BiAlO3 in Pcca; DFT-r2SCAN; high-frequency dielectric constant: 4.37; lowest optical phonon frequency at Γ: 27 cm-1; highest Γ-point phonon frequency including LO–TO splitting: 842 cm-1
ordered Mg0.25Cd0.25Hg0.5Te in #160, (11-20) face, 4.6 Å film; DFT-r2SCAN; E_surf: 0.2 J/m^2